Simulation summary

With PBEsol+DMFT, we obtain for TiWS2Te2 (P-6m2) a Sommerfeld coefficient γ of 7.410 mJ/(mol K²). Calculations on the W-Rh-Al compound WRh2Al (I4/mmm) (at the lattice parameters of TaRh2Al) with PBEsol+DMFT yield a Sommerfeld coefficient γ of 11.756 mJ/(mol K²).